## diamond-cubic germanium [Fd-3m, no. 227]
HSE results
calculated energy band gap: 0.77 eV

## BaLaAgTe2S [Cmcm, no. 63], for T = 300 K
r2SCAN+rVV10 results
κL: 2.0 W m⁻¹ K⁻¹
isotope-pure lattice thermal conductivity (LTC): 2.0 W m⁻¹ K⁻¹
lattice contribution to the thermal conductivity with 100 nm grains: 1.4 W m⁻¹ K⁻¹
lattice heat diffusivity: 1.5 mm²/s
constant-volume volumetric heat capacity ρc_v: 1.31 MJ/(m³ K)
anharmonic linewidth/frequency (heat-capacity-weighted, %): 2.4

## Ta2PtSe7 [C2/m, no. 12]
r2SCAN+rVV10 results
calculated fundamental gap including spin–orbit effects: 0.00 eV

## CaAg4Al6 [P-6m2]
vdW-DF2 results
DOS within ~0.4 eV of EF: 0.349 states/eV per atom

## LiHgCdF6 [P312, no. 149]
r²SCAN results
enthalpy of formation: -2.03 eV/atom

## In5AlP6 [Pmm2], neutral P vacancy (site 3 of 4), 24-atom cell
SCAN+rVV10 results
remark: doubtful: the moment doesn't fit the electron count, so bands are partly filled on this k-mesh
M_tot per cell: 0.889 Bohr magnetons
largest atomic spin magnetic moment: 0.097 Bohr magnetons

## NaAcOBr2 [P4/nmm, no. 129]
r2SCAN+SOC results
spin-splitting energy ΔE (VB): 0.00 meV
valence-band spin-splitting coefficient α: 0.00 eV Å
CB spin splitting: 0.00 meV
conduction-band spin-splitting constant α: 0.00 eV Å

## Y4InSn3 [Pmm2, no. 25]
r²SCAN results
elastic modulus c44: 33.9 GPa
elastic modulus c55: 20.5 GPa
elastic modulus c66: 73.7 GPa

## Zn(OH)2·H2O [P1, no. 1]
HSE results
calculated energy band gap: 5.31 eV

## alpha-ThSi2-type LaSi2 [I41/amd]
HISS results
DOS within ~0.2 eV of EF: 0.307 states/eV per atom

## Tl5Nb2S4Cl9 [Immm, no. 71]
r2SCAN+rVV10 results
average volume of thallium atoms by Bader partitioning: 30.0 Å3
average volume of niobium atoms by Bader partitioning: 11.7 Å3
average volume of sulfur atoms by Bader partitioning: 22.2 Å3
average volume of chlorine atoms by Bader partitioning: 27.8 Å3

## In2Ga4AlSb7 [R3m], +3% biaxial strain in the (11-20) plane
GGA-PBEsol results
average volume per atom: 31.7 Å3/atom

## Ca5Ag2N2 [C2/m, no. 12]
r2SCAN+rVV10 results
reflectance at a wavelength of 450 nm: 45 %
reflectance at a wavelength of 550 nm: 46 %
reflectance at a wavelength of 633 nm: 44 %
reflectance at a wavelength of 650 nm: 43 %

## BaVO3 [Pm-3m, no. 221], double counting: following, bands: pbesol, kelvin: 600
PBEsol+DMFT at 600 K results
magnetic-ion contribution to the states at the poorer edge of the DMFT gap (0 if there is no gap or a wide band sets it): 0.00 %

## CaZn2Al2 [I4/mmm, no. 139]
r²SCAN results
average volume per atom: 19.0 Å3/atom

## In3UI2Cl6 [C2/m, no. 12]
r2SCAN+U results
minimum indium–chlorine bond distance d_min: 2.69 Å
minimum uranium–chlorine bond distance d_min: 2.71 Å
minimum indium–iodine bond distance d_min: 2.79 Å

## Li2SrGeS4 [I-42m, no. 121], Co atom occupying a Li lattice site
r2SCAN with HSE06 band edges results
zero-phonon line for hole capture in charge state 0: 1.83 eV
dFC (hole capture, initial charge state 0): 0.38 eV
avg. phonon energy (h⁺ capture at q = 0): 34 meV
lower limit on the Huang–Rhys factor for hole capture by a center of charge 0: 11.3
classical barrier height Eb for nonradiative h⁺ capture at q = 0: 1.37 eV
vertical emission energy for radiative hole capture by the 0 state: 1.45 eV

## NbCoSn [F-43m, no. 216]
AMSET without the carriers' screening of phonons (r2SCAN's bands fitted to HSE06's, with spin-orbit coupling) results
relative contribution of polar optical phonons to hole scattering in the pure crystal at 600 K: 85 %
AMSET p-type PF_best/PF_worst at 600 K and the optimal doping for the best axis: 1.0
peak thermoelectric power factor (PF) for holes along the most favorable axis calculated with AMSET at 600 K: 128.5 μW/(cm K²)
AMSET electrical conductivity at 600 K for a hole concentration of 10¹⁹ cm⁻³: 35 S/cm
μh (p = 10¹⁹ cm⁻³, 600 K, AMSET): 22 cm² V⁻¹ s⁻¹

## In2CrO3 [P6_3/mcm, no. 193]
r2SCAN+U results
density: 6.39 g/cm3
energy relative to the most stable decomposition products: 362 meV atom⁻¹
density of states at the Fermi level: 0.26 per eV per atom

## BaRuO4 [P21/c]
r²SCAN results
rms displacement u_rms of Ba along [100] at T = 298 K: 0.117 Å
root mean square displacement (RMSD) of Ba along the crystallographic b axis at 298 K: 0.106 Å
rms vibrational amplitude of barium in the c direction at 298 K: 0.106 Å
rms displacement u_rms of Ru along [100] at T = 298 K: 0.103 Å
root mean square displacement (RMSD) of Ru along the crystallographic b axis at 298 K: 0.107 Å
rms vibrational amplitude of ruthenium in the c direction at 298 K: 0.114 Å

## C34H32CoN6O6 [P-1, no. 2]
r2SCAN+rVV10 results
E_above_hull: 203 meV atom⁻¹
atomisation energy per atom: 5.07 eV/atom
density: 1.54 g/cm3

## CrPdPt2 [P4/mmm, no. 123]
r²SCAN results
Cr 3d PDOS at EF (states/eV/Cr atom): 1.20
Pd 4d PDOS at EF (states/eV/Pd atom): 1.18
Pt 5d PDOS at EF (states/eV/Pt atom): 1.09

## La2Ir2Zn3 [C2/m, no. 12]
r²SCAN results
5d orbital population per La atom (occupied states): 2.5
La 5d-band center vs. EF (occupied states): -2.62 eV
4f orbital population per La atom (occupied states): 0.2
La 4f-band center vs. EF (occupied states): -1.85 eV
5d orbital population per Ir atom (occupied states): 8.3
Ir 5d-band center vs. EF (occupied states): -2.49 eV

## ErTaO4 [C2/c]
r²SCAN results
K0: 173 GPa